First-principles data

Calculations on LiPmS2 (R-3m) with r²SCAN yield an average QTAIM charge of Li of 0.91 e, an average QTAIM charge of Pm of 1.94 e and an average QTAIM charge of S of -1.43 e.

With r2SCAN+rVV10, we obtain for Fr2Li2P2S6 (C2/m, no. 12) an average QTAIM charge of Fr of 0.84 e, an average QTAIM charge of Li of 0.88 e, an average QTAIM charge of P of 1.30 e and an average QTAIM charge of S of -1.01 e.

With r2SCAN+rVV10, we obtain for Ba2AlSbTe5 (Cmc21, no. 36) an average QTAIM charge of Ba of 1.41 e, an average QTAIM charge of Al of 1.93 e, an average QTAIM charge of Sb of 0.70 e and an average QTAIM charge of Te of -1.09 e.

With r²SCAN, we obtain for Li3RhH6 (Pnma) an average QTAIM charge of Li of 0.89 e, an average QTAIM charge of Rh of -0.04 e and an average QTAIM charge of H of -0.44 e.

Calculations on Sc6SbAs2S3 (C2/m) with r²SCAN yield an average QTAIM charge of Sc of 1.64 e, an average QTAIM charge of Sb of -1.55 e, an average QTAIM charge of As of -1.79 e and an average QTAIM charge of S of -1.57 e.

Calculations on TiNiIr (P63/mmc, no. 194) with r²SCAN yield an average QTAIM charge of Ti of 1.55 e, an average QTAIM charge of Ni of -0.41 e and an average QTAIM charge of Ir of -1.14 e.

With r²SCAN, we obtain for Y3HfRu4 (P4/mmm, no. 123) an average QTAIM charge of Y of 1.50 e, an average QTAIM charge of Hf of 1.56 e and an average QTAIM charge of Ru of -1.51 e.

Calculations on Ce2PaO6 (Immm, no. 71) with r²SCAN yield an average QTAIM charge of Ce of 2.31 e, an average QTAIM charge of Pa of 2.97 e and an average QTAIM charge of O of -1.27 e.

Calculations on Mg7Au2Ga (P3m1) with r²SCAN yield an average QTAIM charge of Mg of 1.47 e, an average QTAIM charge of Au of -3.54 e and an average QTAIM charge of Ga of -3.20 e.

With r²SCAN, we obtain for Sc3Ru3As2P (P-62m, no. 189) an average QTAIM charge of Sc of 1.60 e, an average QTAIM charge of Ru of -0.52 e, an average QTAIM charge of As of -1.32 e and an average QTAIM charge of P of -0.60 e.

With r²SCAN, we obtain for YIr2Si (I41/amd, no. 141) an average QTAIM charge of Y of 1.86 e, an average QTAIM charge of Ir of -1.63 e and an average QTAIM charge of Si of 1.40 e.

With r²SCAN, we obtain for Sc2BiN (P4/nmm, no. 129) an average QTAIM charge of Sc of 1.71 e, an average QTAIM charge of Bi of -1.52 e and an average QTAIM charge of N of -1.89 e.

Calculations on Cs6K3GaSb4 (P63/mmc, no. 194) with r2SCAN+rVV10 yield an average QTAIM charge of Cs of 0.66 e, an average QTAIM charge of K of 0.72 e, an average QTAIM charge of Ga of 0.10 e and an average QTAIM charge of Sb of -1.55 e.

With r2SCAN+rVV10, we obtain for C12H17NO4 (P-1) an average QTAIM charge of C of 0.16 e, an average QTAIM charge of H of 0.07 e, an average QTAIM charge of O of -0.84 e and an average QTAIM charge of N of 0.30 e.

Calculations on LaNi3CuAl (P-6m2) with r²SCAN yield an average QTAIM charge of La of 1.42 e, an average QTAIM charge of Ni of -0.85 e, an average QTAIM charge of Cu of -0.29 e and an average QTAIM charge of Al of 1.44 e.

Calculations on LaTc2Al2B (P4/mmm, no. 123) with r²SCAN yield an average QTAIM charge of La of 1.50 e, an average QTAIM charge of Tc of -1.23 e, an average QTAIM charge of Al of 0.85 e and an average QTAIM charge of B of -0.72 e.

With r2SCAN+rVV10, we obtain for C4H12Cu3N20 (P-1, no. 2) an average QTAIM charge of Cu of 1.12 e, an average QTAIM charge of C of 0.30 e, an average QTAIM charge of N of -0.30 e and an average QTAIM charge of H of 0.12 e.

Calculations on Ti3Au2Zn4 (C2/m, no. 12) with r²SCAN yield an average QTAIM charge of Ti of 1.31 e, an average QTAIM charge of Au of -1.50 e and an average QTAIM charge of Zn of -0.23 e.

With r2SCAN+rVV10, we obtain for NaPaBr6 (C2/m, no. 12) an average QTAIM charge of Na of 0.88 e, an average QTAIM charge of Pa of 2.44 e and an average QTAIM charge of Br of -0.55 e.

With r2SCAN+rVV10, we obtain for chalcostibite CuSbS2 an average QTAIM charge of Cu of 0.56 e, an average QTAIM charge of Sb of 1.15 e and an average QTAIM charge of S of -0.86 e.

Calculations on NaLuGeO4 (Pnma, no. 62) with r²SCAN yield an average QTAIM charge of Na of 0.88 e, an average QTAIM charge of Lu of 2.26 e, an average QTAIM charge of Ge of 2.41 e and an average QTAIM charge of O of -1.39 e.

With r²SCAN, we obtain for Nb6MnRu (I4/mmm, no. 139) an average QTAIM charge of Nb of 0.28 e, an average QTAIM charge of Mn of -0.24 e and an average QTAIM charge of Ru of -1.44 e.

With r2SCAN+U, we obtain for CrV2O4 (I41/a, no. 88) an average QTAIM charge of Cr of 1.51 e, an average QTAIM charge of V of 1.90 e and an average QTAIM charge of O of -1.33 e.

With r²SCAN, we obtain for Ta6Nb5Au (Immm, no. 71) an average QTAIM charge of Ta of 0.05 e, an average QTAIM charge of Nb of 0.26 e and an average QTAIM charge of Au of -1.60 e.

Calculations on Ba3FeSn2O9 (P-3m1) with r2SCAN+U yield an average QTAIM charge of Ba of 1.58 e, an average QTAIM charge of Fe of 1.97 e, an average QTAIM charge of Sn of 2.55 e and an average QTAIM charge of O of -1.31 e.

Calculations on BaZnSiO4 (P63, no. 173) with r²SCAN yield an average QTAIM charge of Ba of 1.66 e, an average QTAIM charge of Zn of 1.33 e, an average QTAIM charge of Si of 3.30 e and an average QTAIM charge of O of -1.57 e.

Calculations on C7H14F3O3STe2 (P-1) with r2SCAN+rVV10 yield an average QTAIM charge of C of 0.18 e, an average QTAIM charge of H of 0.03 e, an average QTAIM charge of O of -1.40 e, an average QTAIM charge of Te of 0.52 e, an average QTAIM charge of S of 3.50 e and an average QTAIM charge of F of -0.68 e.

Calculations on Ca2Ni2Ga (C2/c) with r²SCAN yield an average QTAIM charge of Ca of 1.29 e, an average QTAIM charge of Ni of -0.98 e and an average QTAIM charge of Ga of -0.63 e.

With r²SCAN, we obtain for LaPt5Ga2 (Immm, no. 71) an average QTAIM charge of La of 1.73 e, an average QTAIM charge of Pt of -0.63 e and an average QTAIM charge of Ga of 0.70 e.

Calculations on BaSn4Te5 (Immm, no. 71) with r2SCAN+rVV10 yield an average QTAIM charge of Ba of 1.35 e, an average QTAIM charge of Sn of 0.71 e and an average QTAIM charge of Te of -0.84 e.

With r²SCAN, we obtain for AgBS4O14 (P21/c) an average QTAIM charge of Ag of 0.87 e, an average QTAIM charge of B of 2.45 e, an average QTAIM charge of S of 3.95 e and an average QTAIM charge of O of -1.37 e.

Calculations on Mg6Rh2Ag (P42/mnm, no. 136) with r²SCAN yield an average QTAIM charge of Mg of 1.46 e, an average QTAIM charge of Rh of -3.62 e and an average QTAIM charge of Ag of -1.53 e.